DFT results

V₂SnSrO₈ [P-3m1] by r²SCAN → V/N 15 Å³/atom
Ru₃CrTa₆ [P2₁/m] by r²SCAN → electronic density of states at the Fermi level N(EF) 0.32 per eV per atom
C₁₀H₈CdCl₄N₂ [P2₁/c] by r²SCAN+rVV10 → hull distance 296 meV atom⁻¹, cohesive energy 4.69 eV/atom, crystal density 2.20 g/cc
InAu₂Sr [P6₃/mmc] by r²SCAN → minimum Au–In interatomic distance 2.85 Å, minimum Sr–Au interatomic distance 3.24 Å
Ga₃Sr₃SbSi₂O₁₄ [P321] by r²SCAN shifted to the HSE06 gap → energy at which direct absorption first reaches 1 per micrometre 5.80 eV, calculated offset of the absorption onset above the band gap 0.29 eV, energy at which direct absorption first reaches 10 per micrometre 6.33 eV, direct absorption coefficient at 589 nm 0.00 per μm, ideal solar cell efficiency for a 0.5 μm thick absorber with direct absorption only 0.0 %
Zn₂VO₉P₂ [I4cm] by r²SCAN+U shifted to the HSE06 gap → energy at which direct absorption first reaches 1 per micrometre 4.76 eV, calculated offset of the absorption onset above the band gap 0.02 eV, energy at which direct absorption first reaches 10 per micrometre 6.78 eV, direct absorption coefficient at 589 nm 0.00 per μm, ideal solar cell efficiency for a 0.5 μm thick absorber with direct absorption only 0.0 %
Ta₃SiC [Cmcm] by r²SCAN → linear thermal expansion coefficient αa at room temperature 2.6 ppm/°C, axial thermal expansivity (1/b)(db/dT) at room temperature 7.8 ppm/°C, axial thermal expansivity αc at room temperature 6.5 ppm/°C
Cu₃IrSc₄ [P4/mmm] by r²SCAN → average net Bader charge per Sc atom 1.53 e, average net Bader charge per Ir atom -2.32 e, average net Bader charge per Cu atom -1.27 e
BeRb₂GeBr₆ [R3] by r²SCAN+rVV10 shifted to the HSE06 gap → refractive index in the long-wavelength limit 1.83, ε_inf 3.36, refractive index n (λ = 589 nm) 1.89, optical birefringence (λ → ∞) 0.067, birefringence (λ = 589 nm) 0.073, Abbe no. 21
CaWO4 [I41/a], O vacancy by HSE06 (remark: further charges may be stable) → (+1/+2) double donor level above the valence band 2.51 eV, (+1/+2) double donor level below the conduction band 3.18 eV, (0/+1) donor level above the valence band 3.62 eV, (0/+1) donor level below the conduction band 2.06 eV
SrPt3Si [C2/m] by r²SCAN → plasma frequency 3.49 eV, square root of the mean-square Fermi velocity 4.80 ×10⁵ m/s, ρ0 × λ 20.9 ×10⁻¹⁶ Ω m², plasma frequency along the direction where it is lowest 3.26 eV, ωp,max 3.64 eV, product of resistivity and electron mean free path along the most favourable axis 19.1 ×10⁻¹⁶ Ω m²
V₂Ti₄O₁₃ [C2/c] by r²SCAN+rVV10 → formation energy from the elements -3.0 eV/atom
Pt₃Hf₂S₇Se₃, neutral Pt on the Hf site (next to 1 S and 5 Se) in a sheet, 30-atom supercell, elemental reference states by r²SCAN (remark: doubtful: it includes the strain energy of another functional's geometry) → ΔEf 3.6 eV
Mo₂CaO₄ [Pmmn] by HSE06 → calculated energy gap 2.8 eV
C₈H₂₃AgN₂O₅ [P-1] by r²SCAN+rVV10 → elastic constant C44 7.6 GPa, elastic constant C55 7.3 GPa, elastic constant C66 7.1 GPa, elastic constant C14 -2.2 GPa, elastic constant C15 2.2 GPa, elastic constant C16 -2.4 GPa
BiSiTe₃ [P-31m], Si vacancy by r²SCAN+rVV10 with HSE06 band edges (remark: further charges may be stable) → (−4/−3) transition level above the valence band 1.16 eV, (−4/−3) transition level below the conduction band 0.02 eV
SnRhCrO₆ [P4₂nm] by r²SCAN → formation energy from the elements -1.6 eV/atom
SnHgLi₂Se₄ [I-42m] by r²SCAN+rVV10 → hull distance 0.0 meV atom⁻¹, cohesive energy 3.07 eV/atom, crystal density 5.24 g/cc, formation enthalpy with spin-orbit coupling -0.788 eV/atom [experimental value: SnHgLi2Se4 (Pmn21): density = 5.219 g/cm³ (single crystal, calculated from X-ray cell)]
MgZnSeS [P3m1], F on S's site by r²SCAN with HSE06 band edges → (−1/+1) transition level above the valence band 2.51 eV, (−1/+1) transition level below the conduction band 0.35 eV
RbTl3I4 [Cmmm] by r²SCAN+rVV10 → c-axis hole effective mass 0.42 mₑ, mh* (∥ b) 0.45 mₑ, hole effective mass along [100] 0.45 mₑ
AlLu₃O₆ [Cmc2₁], F atom occupying an O lattice site, 8b site (0.16, 0.02, 0.27), under growth conditions most favorable to the defect by r²SCAN with HSE06 band edges (remark: further charges may be stable) → formation energy E_f of the defect with charge +1 for a Fermi level at the top of the valence band -3.73 eV, formation energy E_f of the defect with charge -1 for a Fermi level at the top of the valence band 7.21 eV
MgCdSi2As4 [I-4], at 600 K by r²SCAN → heat-carrier mean free path (median) 120 nm, median group velocity of heat-carrying phonons 2.5 km/s, median lifetime of heat-carrying phonons 38 ps
(C3H5ON2)(NO3) [Cc] by r²SCAN+rVV10 → CBM effective mass 14.00 mₑ
Ba3FeSbO7 [I4mm], at 300 K by r²SCAN+U → median group velocity vg of the heat carriers in the direction of maximum thermal conductivity 2.2 km/s, median lifetime of the phonons responsible for heat conduction along the easiest heat-flow direction 11 ps
Ru₂Ca₂As₂N [C2/m] by r²SCAN → L* (CIELAB colour) 75, color coordinate a* -3, CIE b* 6, CIELAB chroma 7
ZnSr₂P₂ [Cmc2₁], p-type conduction by r²SCAN + SOC → largest ratio of power factor to scattering time at room temperature 5.2 ×10¹⁰ W/(m K² s), largest ratio of power factor to scattering time at 600 K 17 ×10¹⁰ W/(m K² s), largest ratio of power factor to scattering time at 900 K 29 ×10¹⁰ W/(m K² s)
YRh₂ (111)/SrMg₂N₂ (0001) interface by r²SCAN+rVV10 → shortest nearest-neighbor distance across the interface 2.12 Å, interface dipole (ID) 0.95 eV
La₃O₄Br [P4/mmm] by MACE-MPA-0 (machine-learned potential) → V/N 20 Å³/atom
SrTeS₂ [C2/c] by r²SCAN+rVV10 (remark: elastically unstable) → elastic constant C44 4.6 GPa, elastic constant C55 14.3 GPa, elastic constant C66 21.8 GPa, elastic constant C15 12.3 GPa, elastic constant C25 3.6 GPa, elastic constant C35 9.9 GPa
La₅Te₆ [C2/m] by r²SCAN+rVV10 → density of states at the Fermi energy including spin-orbit interaction 0.53 per eV per atom
Cu₂La₆C [P2₁/c], pair of Cu_La and La_Cu antisite defects, charge: 0 by r²SCAN → E_f (close antisite pair) 2.24 eV
Al₃Ga₃As₄Sb₂ [Cm] by GGA-PBEsol → V/N 25 Å³/atom